Calculated properties

Crystal	Symmetry	Method	Distance to the convex hull [meV/atom]	Cohesive energy (E_coh) [eV atom⁻¹]	Density of states at the Fermi level [per eV per atom]	Unenhanced Sommerfeld coefficient γ [mJ/(mol K²)]	Mass density [g/cm^3]
Ti₃Se₅	P1̄	r2SCAN	6	4.67	0.46	8.72	5.26